We ran PBEsol on As2 Sn2 Te5 (space group No. 8) and found that its lowest zone-centre optic mode frequency (negative when imaginary) is -46.89 1/cm.

When ordered Mg0.5Hg0.5S (space group No. 156) (+2.25% uniaxial strain along [1-100], other dimensions held) is calculated with HSE06, the lowest zone-centre optic mode frequency (negative when imaginary) is 26.60 1/cm.

We ran GFN1-xTB (tight binding) on ZrS3 (zirconium trisulfide) (space group No. 11) (+2.25% uniaxial strain along [100]) (remark: doubtful: it relaxed to a cell whose proportions differ from the given one's by over 8%) and found that its lowest zone-centre optic mode frequency (negative when imaginary) is 77.59 1/cm.

We ran r2SCAN on stannite Cu2CdGeSe4 (space group I-42m) and found that its lowest zone-centre optic mode frequency (negative when imaginary) is 46.82 1/cm.